Computed values

Cr4CuGeS8 (No. 216), evaluated at temperature T = 600 K by DFT (r2SCAN) -> 50% thermal conductivity accumulation frequency 59 cm^-1, 90% thermal conductivity accumulation frequency 159 cm^-1
Sc2ZnO4 spinel, evaluated at temperature T = 600 K by DFT (r2SCAN) -> 50% thermal conductivity accumulation frequency 68 cm^-1, 90% thermal conductivity accumulation frequency 217 cm^-1
Nd2S3 (Pnma), at 600 K by DFT (r2SCAN) -> 50% thermal conductivity accumulation frequency 49 cm^-1, 90% thermal conductivity accumulation frequency 127 cm^-1
Bi2Se2S (No. 166), evaluated at temperature T = 600 K by r2SCAN+rVV10 -> 50% thermal conductivity accumulation frequency 29 cm^-1, 90% thermal conductivity accumulation frequency 110 cm^-1
monoclinic MnZnLa2O6, evaluated at temperature T = 600 K by r2SCAN+U -> 50% thermal conductivity accumulation frequency 57 cm^-1, 90% thermal conductivity accumulation frequency 260 cm^-1
In2Se5 (I4/m), at 300 K by r2SCAN+rVV10 -> 50% thermal conductivity accumulation frequency 33 cm^-1, 90% thermal conductivity accumulation frequency 80 cm^-1
hexagonal Al4SiC4, evaluated at temperature T = 300 K by DFT (r2SCAN) -> 50% thermal conductivity accumulation frequency 149 cm^-1, 90% thermal conductivity accumulation frequency 366 cm^-1
La4FeOS6 (Cm), at 600 K by DFT (r2SCAN) -> 50% thermal conductivity accumulation frequency 32 cm^-1, 90% thermal conductivity accumulation frequency 141 cm^-1
Cu2NiF5 (Cmcm), at 300 K by r2SCAN+U -> 50% thermal conductivity accumulation frequency 52 cm^-1, 90% thermal conductivity accumulation frequency 155 cm^-1
Sr2Pt3O8 (R-3m), at 600 K by DFT (r2SCAN) -> 50% thermal conductivity accumulation frequency 62 cm^-1, 90% thermal conductivity accumulation frequency 194 cm^-1
Li2Si2O5 (Ccc2), at 600 K by DFT (r2SCAN) -> 50% thermal conductivity accumulation frequency 79 cm^-1, 90% thermal conductivity accumulation frequency 345 cm^-1
MnNiTeO6 (No. 102), evaluated at temperature T = 300 K by r2SCAN+U -> 50% thermal conductivity accumulation frequency 93 cm^-1, 90% thermal conductivity accumulation frequency 179 cm^-1